First-principles data

Within r2SCAN+rVV10, triclinic C26H20O4 [P-1, #2] is found to have an electron effective mass me* at 20° to [110] of 3.7 m_e, an electron effective mass me* at 15° to [1−1−1] of 6.9 m_e and an electron effective mass me* at 23° to [1−11] of 20 m_e.

Within r2SCAN, CuMgF5 [C2/c] is found to have an electron effective mass along the c axis of 2.5 m_e and an electron effective mass perpendicular to the bc plane of 43 m_e.

Within r2SCAN+U, monoclinic FO5V3 [Pc, #7] is found to have an electron effective mass me* at 25° to [101] of 3.5 m_e, an electron effective mass me* at 20° to [10−1] of 4.3 m_e and a me*[010] of 4.3 m_e.

Within r2SCAN, monoclinic CCl2Eu2N2 [C2/m, #12] is found to have an effective mass of electrons at an angle of 35° to the normal of the ab plane of 1.2 m_e, a me*[010] of 1.6 m_e and an effective mass mn* for electrons 35° away from the a axis of 1.7 m_e.

Within r2SCAN+rVV10, BaSeS3 [P21/m] is found to have an effective mass mn* for electrons 3° away from the a axis of 0.36 m_e, a me*[010] of 0.40 m_e and an effective mass of electrons at an angle of 3° to the normal of the ab plane of 0.93 m_e.

monoclinic C5H5Br3GaN [P21/c, #14] was studied in r2SCAN+rVV10, where its effective mass mn* for electrons 6° away from the a axis equals 8.5 m_e, its me*[010] equals 23 m_e and its effective mass of electrons at an angle of 6° to the normal of the ab plane equals 29 m_e.

Within r2SCAN+rVV10, C10H12N4OS [P-1] is found to have an electron m* (∥ a) of 1.8 m_e and an effective mass of electrons (14° from the normal to the a–c plane) of 20 m_e.

Within r2SCAN+rVV10, orthorhombic BaH4O4P2 [Ccce, #68] is found to have an electron effective mass along the c axis of 0.67 m_e, a me*[010] of 0.71 m_e and an electron m* (∥ a) of 1.1 m_e.

rhombohedral Sb2Se3 [R-3c, #167] was studied in r2SCAN+rVV10, where its conduction-band effective mass parallel to the ab plane equals 0.16 m_e and its electron effective mass along the c axis equals 0.23 m_e. In the lab, Sb2Se3 (Pnma) shows an electron mass of 2.2 m_e.

Within r2SCAN+rVV10, monoclinic Cl8PdZn2 [C2/m, #12] is found to have a me*[010] of 16 m_e, an electron effective mass me* at 10° to [101] of 18 m_e and an electron effective mass me* at 30° to [10−1] of 25 m_e.

C6H6O5S [P21/c] was studied in r2SCAN+rVV10, where its conduction-band effective mass normal to the (001) plane equals 2.1 m_e, its electron m* (∥ a) equals 20 m_e and its me*[010] equals 43 m_e.

triclinic FeO5PaTl [P-1, #2] was studied in r2SCAN+U, where its electron effective mass me* at 22° to [111] equals 0.99 m_e, its electron effective mass me* at 8° to [1−11] equals 3.1 m_e and its electron effective mass me* at 22° to [10−1] equals 4.3 m_e.

Within r2SCAN+rVV10, monoclinic Ca2I6Sr [C2/m, #12] is found to have a me*[010] of 0.53 m_e, an effective mass of electrons at an angle of 28° to the normal of the ab plane of 0.63 m_e and an electron effective mass me* at 6° to [10−1] of 0.89 m_e.

monoclinic C2Co2O7 [C2, #5] was studied in r2SCAN+U, where its me*[010] equals 41 m_e.

monoclinic C10H9BrClNO2 [P21, #4] was studied in r2SCAN+rVV10, where its electron m* (∥ a) equals 2.0 m_e and its me*[010] equals 4.8 m_e.

Within r2SCAN+rVV10, triclinic C13H14N2O2 [P-1, #2] is found to have an effective electron mass along a direction 16° from [010] of 7.5 m_e, an electron effective mass m* along a direction tilted 3° from the reciprocal axis a* of 29 m_e and an effective mass of electrons at an angle of 15° to the normal of the ab plane of 34 m_e.